Computed values

We ran r2SCAN on Co₇Fe in No. 225 and found that its density of states within about 0.4 eV of the Fermi energy is 0.656 states/eV per atom, its DOS spin polarization near EF is -62.98 % and its max. atomic spin moment ms is 2.920 Bohr magnetons.
When C₈Si₄TaTi₃ in No. 160 is calculated with r2SCAN, the density of states within about 0.4 eV of the Fermi energy is 0.164 states/eV per atom.
We ran optB88-vdW on Cu₂SiTe₃ in No. 8 and found that its density of states within about 0.4 eV of the Fermi energy is 0.342 states/eV per atom.
We ran HSE06 on a Ti-on-Zr substitution (Ti_Zr) (site 2 of 2) in CaN₄Zr₃ in No. 194 (1 in 18) and found that its density of states within about 0.4 eV of the Fermi energy is 0.192 states/eV per atom.
When PdAuSn8 in C222 (1 + 1 superlattice) is calculated with AM05, the density of states within about 0.4 eV of the Fermi energy is 0.417 states/eV per atom.
When a neutral Te vacancy (site 1 of 2) in Y8SbAs3Te4 in R-3m (32-atom cell) is calculated with r2SCAN, the density of states within about 0.4 eV of the Fermi energy is 0.394 states/eV per atom.
We ran SCAN on AuNi₂PdSn₈ in No. 139 and found that its density of states within about 0.4 eV of the Fermi energy is 0.386 states/eV per atom.
We ran PBEsol on SiSrZn in No. 187 and found that its density of states within about 0.4 eV of the Fermi energy is 0.372 states/eV per atom, its VRH shear modulus G is 40.14 GPa, its aggregate Young's modulus Y (VRH) is 97.03 GPa, its c11 is 132.2 GPa, its c12 is 37.14 GPa and its c13 is 20.40 GPa.
When Mo substituting for Nb in Hf2ZrNbN4 in Pmm2 (1 in 4) is calculated with HSE06, the density of states within about 0.4 eV of the Fermi energy is 0.268 states/eV per atom.
When a neutral Co vacancy defect (Vac_Co) (next to 10 Co and 2 Mn) in Co₇Mn in No. 225 (32-atom cell) is calculated with PBEsol, the density of states within about 0.4 eV of the Fermi energy is 1.439 states/eV per atom, the DOS spin polarization near EF is -17.70 %, the net spin magnetisation per cell is 47.86 Bohr magnetons and the max. atomic spin moment ms is 2.127 Bohr magnetons.
We ran PBEsol on HfNbCr4 in F-43m and found that its density of states within about 0.4 eV of the Fermi energy is 0.772 states/eV per atom, its VRH shear modulus G is 82.00 GPa, its aggregate Young's modulus Y (VRH) is 219.5 GPa, its c11 is 325.8 GPa, its c12 is 176.8 GPa and its c44 is 87.43 GPa.
When Co₂Fe₄Ti₇ in No. 12 (at 12 GPa) is calculated with r2SCAN (remark: doubtful: it relaxed to a cell whose proportions differ from the given one's by over 8%), the density of states within about 0.4 eV of the Fermi energy is 0.897 states/eV per atom, the DOS spin polarization near EF is -2.51 % and the max. atomic spin moment ms is 2.055 Bohr magnetons.
When AgAuBi₂CuIn in No. 25 (1 + 1 superlattice) is calculated with PBEsol, the density of states within about 0.4 eV of the Fermi energy is 0.367 states/eV per atom.
We ran r2SCAN on neutral C in an interstitial position (Cᵢ) in Rh₆VW in No. 187 (24-atom cell) and found that its density of states within about 0.4 eV of the Fermi energy is 0.724 states/eV per atom.
When InMg₅ in No. 38 is calculated with AM05, the density of states within about 0.4 eV of the Fermi energy is 0.402 states/eV per atom.
When B₂N₃Sc in No. 187 is calculated with r2SCAN+rVV10, the density of states within about 0.4 eV of the Fermi energy is 0.395 states/eV per atom.
When Al₇Ca₃Mg₂ in No. 12 is calculated with LDA, the density of states within about 0.4 eV of the Fermi energy is 0.412 states/eV per atom.
We ran LDA on B₆Ni₁₂Sr in No. 166 and found that its density of states within about 0.4 eV of the Fermi energy is 0.503 states/eV per atom.
When ZrNbNi2Ge4 in P4mm is calculated with HSE06, the density of states within about 0.4 eV of the Fermi energy is 0.253 states/eV per atom, the DOS spin polarization near EF is -3.75 % and the max. atomic spin moment ms is 0.620 Bohr magnetons.
When AgAuCuS₂ in No. 123 (1 + 1 superlattice) is calculated with PBEsol+SOC, the density of states within about 0.4 eV of the Fermi energy is 0.221 states/eV per atom.
When CrPt in No. 51 (-1% biaxial strain in the (001) plane) is calculated with r2SCAN, the density of states within about 0.4 eV of the Fermi energy is 0.993 states/eV per atom, the max. atomic spin moment ms is 3.090 Bohr magnetons, the strain energy is 2.926 meV/atom and the mean biaxial stress (tension positive) is -3.392 GPa. In the lab, unstrained CrPt (CuAu (L1_0) type, P4/mmm) shows an ordered moment of 2.24 μB (for Cr, 298 K, neutron diffraction).
We ran rev-vdW-DF2 on MnZnGa2 in P4/mmm and found that its density of states within about 0.4 eV of the Fermi energy is 0.356 states/eV per atom and its max. atomic spin moment ms is 2.829 Bohr magnetons.
When Hf3Ru2Ir in P4/mmm is calculated with optB88-vdW, the density of states within about 0.4 eV of the Fermi energy is 0.599 states/eV per atom.
When the neutral Nb self-interstitial (Nbᵢ) in C₃Nb₂VW in No. 160 (28-atom cell) is calculated with r2SCAN+SOC (remark: doubtful: a label or description may not fit the structure that was computed), the density of states within about 0.4 eV of the Fermi energy is 0.429 states/eV per atom.